Simulation summary

## B2 O3 (space group No. 60), temperature: 300, bands: hse06, doping: 19
r2SCAN's bands fitted to HSE06's (with spin-orbit coupling) results
band gap (+) or band overlap (−) of the band structure used, in HSE06 with SOC: 10.58 eV